Simulation summary

Compound  Space group  Theory  Result
Ag<sub>3</sub>Sn<sub>3</sub>Ge<sub>2</sub>P<sub>6</sub>  I-43m  DFT-r2SCAN  conventional cell volume 1251 Å³; number of atoms in the cell 56
Th2CoN3  Immm  DFT (LDA)  volume of the conventional unit cell (12 atoms) 161.2 Å³
WMoSe<sub>2</sub>S<sub>2</sub>  P1  r²SCAN+rVV10  cell volume 233.0 Å³; number of formula units Z 2
HfTiSe<sub>2</sub>Te<sub>2</sub>  P3m1  rVV10  volume of the conventional unit cell 162.5 Å³; number of formula units Z 1; volume per atom 27.08 Å³
Sc<sub>4</sub>Pt<sub>3</sub>Sn  Pmm2  DFT-PBEsol  conventional cell volume (Z = 1) 153.3 Å³
CsLa<sub>2</sub>CuTeS<sub>3</sub>  Cmcm  DFT-r2SCAN  unit cell volume (32 atoms) 964.2 Å³; volume per atom 30.13 Å³
SrCuCrAs<sub>2</sub>  I-4m2  MACE-MPA-0 (machine-learned potential)  volume of the unit cell (Z = 2) 207.0 Å³
Th2BaS5  P21/c, monoclinic  r²SCAN+rVV10  volume of the conventional unit cell (Z = 4) 798.1 Å³; volume per atom 24.94 Å³
Co<sub>2</sub>InAlO<sub>6</sub>  P2<sub>1</sub>2<sub>1</sub>2<sub>1</sub>  r²SCAN+U  conventional cell volume (80 atoms) 748.0 Å³
ZnInGaHfN<sub>4</sub>  Pm  PET-OMAD-S (machine-learned potential)  unit-cell volume 106.8 Å³; number of formula units Z 1
Zr<sub>3</sub>BeP<sub>2</sub>  Pnma  r²SCAN+rVV10  unit cell volume (Z = 4) 384.0 Å³
CuAl<sub>3</sub>SnAs<sub>4</sub>Se  P1  r²SCANh  unit-cell volume 233.8 Å³; number of formula units Z 1
C<sub>4</sub>H<sub>10</sub>Cl<sub>2</sub>N<sub>6</sub>O<sub>4</sub>Zn  P2<sub>1</sub>/c  r²SCAN+rVV10  unit cell volume 536.2 Å³; number of atoms in the cell 54
Sr<sub>2</sub>SiS<sub>4</sub>  Pnma  r²SCAN+rVV10  cell volume V (28 atoms) 773.4 Å³
KNb6S8  P-3  DFT-r2SCAN  conventional cell volume 276.8 Å³; number of atoms in the cell 15; volume per atom 18.45 Å³
Sc<sub>4</sub>Rh<sub>2</sub>AuIn  R-3m  DFT-r2SCAN  cell volume (hexagonal axes) 448.6 Å³; number of atoms in the cell 24
hexagonal La<sub>2</sub>O<sub>2</sub>S  -  DFT-r2SCAN  cell volume V (Z = 1) 99.35 Å³
Co<sub>5</sub>Ir  Amm2  DFT-r2SCAN  unit-cell volume (Z = 2) 137.3 Å³; volume per atom 11.44 Å³
GeSi<sub>2</sub>N<sub>4</sub>  Pm  SevenNet-0 (machine-learned potential)  unit cell volume (Z = 2) 157.5 Å³
Re<sub>4</sub>IrN  P-6m2  DFT-r2SCAN  unit cell volume (6 atoms) 77.70 Å³
B2 VRu  Pm-3m  DFT-r2SCAN  unit cell volume (2 atoms) 26.90 Å³
ZrW<sub>2</sub>Fe<sub>9</sub>  R-3m  DFT-r2SCAN  cell volume (hexagonal axes, Z = 3) 475.6 Å³; volume per atom 13.21 Å³
Sr<sub>3</sub>GeO<sub>5</sub>  P-43m  DFT-HSE06  unit-cell volume (9 atoms) 149.6 Å³; volume per atom 16.62 Å³
InGa2Si3S3  C2/m  DFT-r2SCAN  conventional cell volume (Z = 4) 825.5 Å³
cubic Rb<sub>2</sub>S  -  DFT-r2SCAN  unit-cell volume (12 atoms) 469.8 Å³
Zr<sub>3</sub>Ti<sub>3</sub>Sn<sub>2</sub>Si  P-62m  DFT-r2SCAN  volume of the unit cell 178.4 Å³; number of atoms in the cell 9
GeSn<sub>4</sub>SeTe<sub>4</sub>  I4mm  HISS  unit-cell volume 609.4 Å³; number of formula units Z 2
Bi2TiAlO6  P4/mmm  MACE-MPA-0 (machine-learned potential)  cell volume (Z = 1) 117.6 Å³
SiO2  P6222  DFT-PBEsol  unit-cell volume (9 atoms) 124.7 Å³
LuHfTaO6  P21/c  DFT-HSE06  cell volume 448.9 Å³; number of formula units Z 4
ZrIr<sub>2</sub>Zn  Fm-3m  DFT-r2SCAN  cell volume (Z = 4) 250.2 Å³
Rb5Nb4VO15  Pma2  r²SCAN+rVV10  volume of the conventional unit cell 737.5 Å³; number of formula units Z 2; volume per atom 14.75 Å³